{"compound": "BiAuS2", "space_group": "#1", "method": "r²SCAN+rVV10", "hole mass along an axis tilted 17° from [1−10] [m0]": 0.34, "hole mass along an axis tilted 12° from [110] [m0]": 2.3, "hole effective mass at 9° from the normal to the ab plane [m0]": 2.5}
{"compound": "ScSnF5", "space_group": "#71", "method": "DFT (r2SCAN)", "effective mass of holes in the a direction [m0]": 0.84, "c-axis hole effective mass [m0]": 0.84, "b-axis hole effective mass [m0]": 10}
{"compound": "Mn2FeWO6", "space_group": "#1", "method": "r²SCAN+U", "effective mass of holes at 31° to the b-axis [m0]": 19, "hole band mass in a direction inclined at 37° to [100] [m0]": 38}
{"compound": "Np2N2Se", "space_group": "P-3m1", "method": "DFT (r2SCAN)", "valence-band hole effective mass within the ab plane [m0]": 1.1, "c-axis hole effective mass [m0]": 47}
{"compound": "HgSiAsH", "space_group": "#156", "method": "r²SCAN+rVV10", "valence-band hole effective mass within the ab plane [m0]": 0.59, "c-axis hole effective mass [m0]": 1.3}
{"compound": "RbKHfS3", "space_group": "#15", "method": "r²SCAN+rVV10", "effective hole mass along a direction tilted 11° from the c axis [m0]": 1.1, "effective mass of holes at 11° to the bc-plane normal [m0]": 2.2, "b-axis hole effective mass [m0]": 33}
{"compound": "Fr3BeH5", "space_group": "I4/mcm", "method": "DFT (r2SCAN)", "valence-band hole effective mass within the ab plane [m0]": 0.77, "c-axis hole effective mass [m0]": 0.50}
{"compound": "Cs2HgSeBr6", "space_group": "#139", "method": "r²SCAN+rVV10", "valence-band hole effective mass within the ab plane [m0]": 5.9, "c-axis hole effective mass [m0]": 0.30}
{"compound": "CeCm(PO4)2", "space_group": "#119", "method": "r²SCAN+U", "c-axis hole effective mass [m0]": 41}
{"compound": "CuInSe2 (copper indium diselenide)", "space_group": "#121", "method": "r²SCAN+rVV10", "valence-band hole effective mass within the ab plane [m0]": 4.5, "c-axis hole effective mass [m0]": 1.5, "measured": "CuInSe2 (chalcopyrite, I-42d): hole mass = 0.71 m_e (300 K), hole mass = 0.73 m_e"}
{"compound": "RbMnGeBr5", "space_group": "#15", "method": "r²SCAN+U+rVV10", "c-axis hole effective mass [m0]": 0.29, "b-axis hole effective mass [m0]": 4.5, "hole effective mass perpendicular to the bc plane [m0]": 8.8}
{"compound": "Sr8La3Ru3O21", "space_group": "P1", "method": "DFT (r2SCAN)", "effective mass of holes at 3° to the b-axis [m0]": 33}
{"compound": "CaPuGe2O7", "space_group": "#5", "method": "DFT (r2SCAN)", "b-axis hole effective mass [m0]": 6.5, "hole band mass in a direction inclined at 6° to [100] [m0]": 6.9, "hole effective mass at 6° from the normal to the ab plane [m0]": 23}
{"compound": "AgCu3F7", "space_group": "#2", "method": "DFT (r2SCAN)", "hole mass along an axis tilted 22° from [11−1] [m0]": 5.6, "hole mass along an axis tilted 13° from [1−11] [m0]": 20}
{"compound": "Cd5(AsO4)3Cl", "space_group": "#176", "method": "DFT (r2SCAN)", "c-axis hole effective mass [m0]": 0.48}
{"compound": "KUO3Br", "space_group": "#63", "method": "DFT (r2SCAN)", "effective mass of holes in the a direction [m0]": 2.1, "c-axis hole effective mass [m0]": 2.2}